{"formula": "Ca₃Ir₂Zn", "sg": "R3̄c, No. 167", "xc": "r²SCAN", "unscreened Drude plasma energy [eV]": 3.93, "lowest of the three principal unscreened plasma energies [eV]": 2.24, "energy of the lowest plasmon mode [eV]": 9.17, "plasmonic FOM (−Re ε/Im ε) at 633 nm": 0.18, "solar absorptivity of the opaque material [%]": 52}
{"formula": "KLuO₂", "sg": "R3̄m, No. 166", "xc": "G0W0 with spin-orbit coupling", "theoretical band gap [eV]": 5.9}
{"formula": "InGaZnO₄ (IGZO)", "sg": "R3m, No. 160", "case": "+1.5% biaxial strain in the (10-10) plane, other dimensions held", "xc": "GGA-PBEsol", "E_strained − E_unstrained [meV/atom]": 5.582, "average in-plane normal stress (+ tensile, − compressive) [GPa]": 5.322}
{"formula": "CaTaN2", "sg": "R-3m", "case": "interstitial He", "xc": "r²SCAN", "binding energy for single-He insertion [eV]": -2.52, "volume occupied by a single inserted He atom [Å3]": 4.7, "He-induced change in net cell magnetic moment (one atom added) [μ_B]": 0.00}
{"formula": "Rb₂MnNp₂S₆", "sg": "C2/m, No. 12", "xc": "r2SCAN+rVV10", "magnitude of the Mn quadrupole coupling constant [MHz]": 9.92, "Mn NQR frequency ν_NQR (highest line) [MHz]": 2.63}
{"formula": "PdPtSb₄", "sg": "P2₁/c, No. 14", "case": "121Sb Mössbauer spectrum", "xc": "r²SCAN", "average isomer shift relative to InSb [mm/s]": -0.71}
{"formula": "Mn5Co6Sb", "sg": "Immm", "case": "121Sb Mössbauer spectrum", "xc": "r²SCAN", "Sb Mössbauer isomer shift with respect to InSb [mm/s]": 3.71, "eQV_zz(Sb) [mm/s]": 0.70, "electric field gradient Vzz at Sb [×10²¹ V/m²]": -1.59, "antimony electric field gradient (EFG) asymmetry parameter": 0.23}
{"formula": "CdHg3S4", "sg": "R3m", "xc": "Stillinger-Weber (force field)", "C44 [GPa]": 25.09, "Voigt-Reuss-Hill Poisson ratio ν_VRH": 0.316, "polycrystalline longitudinal sound velocity [km/s]": 3.859, "vt (polycrystal) [km/s]": 2.003, "Debye characteristic temperature from elastic data [K]": 228.0}